According to r²SCAN, Ca2Rh5SiB2 in P4/mbm has an absorption of a small sphere in water (400 to 700 nm) of 15 μm²/μm³ and an absorption of a small sphere in water (700 to 1350 nm) of 7.5 μm²/μm³.

According to r²SCAN, NbVW4 in P4/mmm has an absorption of a small sphere in water (400 to 700 nm) of 11 μm²/μm³ and an absorption of a small sphere in water (700 to 1350 nm) of 4.2 μm²/μm³.

At the r²SCAN level, Ti4C2SbS in P-6m2 shows an absorption of a small sphere in water (400 to 700 nm) of 18 μm²/μm³ and an absorption of a small sphere in water (700 to 1350 nm) of 5.1 μm²/μm³.

At the r²SCAN level, iridium diselenide in C2/m shows an absorption of a small sphere in water (400 to 700 nm) of 8.2 μm²/μm³ and an absorption of a small sphere in water (700 to 1350 nm) of 3.3 μm²/μm³.

At the r²SCAN level, SnSbO4 in I41md shows an absorption of a small sphere in water (400 to 700 nm) of 11 μm²/μm³ and an absorption of a small sphere in water (700 to 1350 nm) of 20 μm²/μm³.

According to r²SCAN, La₅MgCu₄ in P4/mmm has an absorption of a small sphere in water (400 to 700 nm) of 22 μm²/μm³ and an absorption of a small sphere in water (700 to 1350 nm) of 6.8 μm²/μm³.

According to r²SCAN, LiDyGe in P6̄2m has an absorption of a small sphere in water (400 to 700 nm) of 12 μm²/μm³ and an absorption of a small sphere in water (700 to 1350 nm) of 3.2 μm²/μm³.

According to r²SCAN, TbAu₃Al₇ in R3̄c has an absorption of a small sphere in water (400 to 700 nm) of 9.8 μm²/μm³ and an absorption of a small sphere in water (700 to 1350 nm) of 3.4 μm²/μm³.

At the r²SCAN level, Ba₂Ga₃Ge in Fmmm shows an absorption of a small sphere in water (400 to 700 nm) of 13 μm²/μm³ and an absorption of a small sphere in water (700 to 1350 nm) of 4.5 μm²/μm³.

According to r²SCAN, Mg₆Ir₃Zn in C2/m has an absorption of a small sphere in water (400 to 700 nm) of 17 μm²/μm³ and an absorption of a small sphere in water (700 to 1350 nm) of 5.8 μm²/μm³.

According to r²SCAN, BaLaPd₁₀ in Pmmm has an absorption of a small sphere in water (400 to 700 nm) of 16 μm²/μm³ and an absorption of a small sphere in water (700 to 1350 nm) of 5.0 μm²/μm³.

According to r²SCAN, SrCa₂PdN in P4/mmm has an absorption of a small sphere in water (400 to 700 nm) of 18 μm²/μm³ and an absorption of a small sphere in water (700 to 1350 nm) of 14 μm²/μm³.

At the r²SCAN level, YCu₂P₂ in P3̄m1 shows an absorption of a small sphere in water (400 to 700 nm) of 16 μm²/μm³ and an absorption of a small sphere in water (700 to 1350 nm) of 15 μm²/μm³.

At the r²SCAN level, AgAu₂Zn in Immm shows an absorption of a small sphere in water (400 to 700 nm) of 26 μm²/μm³ and an absorption of a small sphere in water (700 to 1350 nm) of 1.8 μm²/μm³.

At the r²SCAN level, Mg₆In₅Sb in P2/m shows an absorption of a small sphere in water (400 to 700 nm) of 7.7 μm²/μm³ and an absorption of a small sphere in water (700 to 1350 nm) of 2.5 μm²/μm³.

According to r²SCAN, Nb₃N in Pnma has an absorption of a small sphere in water (400 to 700 nm) of 11 μm²/μm³ and an absorption of a small sphere in water (700 to 1350 nm) of 3.4 μm²/μm³.